Calculated properties

Task: estimate the HSEsol result for Cd2Zn2Te3Se [C2].
Answer: cell volume 467.5 Å³ and number of formula units Z 2

Q: What does r²SCAN give for Ca16NiSi7O32 [P1]?
A: The cell volume is 692.2 Å³, the number of formula units Z is 1 and the volume per atom is 12.36 Å³.

Task: estimate the r²SCAN result for SnGeO4 [#119].
Answer: unit cell volume 144.6 Å³ and number of formula units Z 2

Task: estimate the PBE+D4 result for BiSb3Se2Te2S2 [Cm].
Answer: conventional cell volume (Z = 2) 565.4 Å³

Task: estimate the r²SCAN+rVV10 result for SrSn2Bi [#166].
Answer: cell volume (hexagonal axes) 2179 Å³, number of formula units Z 18 and volume per atom 30.26 Å³

Task: estimate the r²SCAN+SOC result for Au2CuSn [#123].
Answer: cell volume V 69.24 Å³ and number of atoms in the cell 4

Task: estimate the PET-OMat-S+D3(BJ) (machine-learned potential) result for GaGeTe [#12].
Answer: volume of the unit cell 331.8 Å³ and number of formula units Z 4

Q: What does PET-MAD-S 1.6 (machine-learned potential) give for LaY [#187]?
A: The cell volume V is 70.73 Å³ and the number of formula units Z is 1.

Task: estimate the LDA result for HfFeIrGa [F-43m].
Answer: volume of the conventional unit cell 223.8 Å³ and number of atoms in the cell 16

Q: What does GGA-PBEsol give for Pb5Se4Te [#156]?
A: The unit cell volume is 726.3 Å³ and the number of formula units Z is 2.

Task: estimate the r²SCAN+rVV10 result for LiBiTe2 [#186].
Answer: unit cell volume 234.6 Å³ and number of formula units Z 2

Q: What does LDA give for WSiO4 [Pnna]?
A: The unit cell volume (24 atoms) is 293.4 Å³.

Q: What does PBE+U give for Gd5Pb3C [#188]?
A: The unit-cell volume (18 atoms) is 491.6 Å³.

Task: estimate the PET-OMAD-S (machine-learned potential) result for CdZn2Te3 [#156].
Answer: unit cell volume (Z = 1) 180.1 Å³

Task: estimate the MACE-MPA-0 (machine-learned potential) result for C49 HfSi2 [Cmcm].
Answer: conventional cell volume (12 atoms) 193.4 Å³

Q: What does PET-OMat-S (machine-learned potential) give for CaMgAsBr [#25]?
A: The unit cell volume (4 atoms) is 133.4 Å³ and the volume per atom is 33.36 Å³.

Q: What does GGA-PBEsol give for K2InBiBr6 [#146]?
A: The unit cell volume (hexagonal axes) is 1130 Å³ and the number of atoms in the cell is 30.

Q: What does PET-OMat-S (machine-learned potential) give for Fe2IrB3 [R32]?
A: The unit cell volume (hexagonal axes, Z = 3) is 163.4 Å³.

Q: What does GGA-PBEsol give for NbInSn [#63]?
A: The volume of the conventional unit cell (12 atoms) is 243.5 Å³.

Q: What does r²SCAN give for TiV2Mo [#225]?
A: The unit cell volume is 233.7 Å³ and the number of formula units Z is 4.

Q: What does revPBE give for SiSn [#44]?
A: The volume of the unit cell is 570.6 Å³ and the number of formula units Z is 10.

Q: What does r²SCAN give for BaNb2V2O11 [#166]?
A: The cell volume (hexagonal axes, 48 atoms) is 755.5 Å³ and the volume per atom is 15.74 Å³.

Task: estimate the HSE12s+SOC result for TaSi2 [Cmcm].
Answer: unit cell volume 177.6 Å³, number of atoms in the cell 12 and volume per atom 14.80 Å³

Q: What does r²SCAN give for LaRh2Zn9 [I41/amd]?
A: The volume of the conventional unit cell is 758.9 Å³, the number of atoms in the cell is 48 and the volume per atom is 15.81 Å³.

Task: estimate the BLYP+D3 result for K2MgGeS4 [#121].
Answer: conventional cell volume 404.0 Å³, number of formula units Z 2 and volume per atom 25.25 Å³

Q: What does optB86b-vdW give for WSTe [#187]?
A: The conventional cell volume (Z = 2) is 128.4 Å³.

Task: estimate the r²SCAN result for Li3SbS4 [#152].
Answer: cell volume V (Z = 3) 521.8 Å³

Task: estimate the Stillinger-Weber (force field) result for Hg2SSe [P3m1].
Answer: cell volume V 212.5 Å³, number of atoms in the cell 8 and volume per atom 26.57 Å³

Q: What does GGA-PBEsol give for CaGdIrPt [Amm2]?
A: The conventional cell volume (Z = 2) is 172.5 Å³.

Q: What does r²SCAN+U give for Cr3V16O20 [#12]?
A: The cell volume V is 813.5 Å³, the number of formula units Z is 2 and the volume per atom is 10.43 Å³.

Q: What does vdW-DF3-opt1 give for Ba2Sr2ZnAu [P-4m2]?
A: The unit cell volume (6 atoms) is 232.7 Å³.

Task: estimate the MACE-MPA-0 (machine-learned potential) result for KAgLi2Ta2Nb2O12 [R3].
Answer: unit cell volume (hexagonal axes) 750.1 Å³ and number of formula units Z 3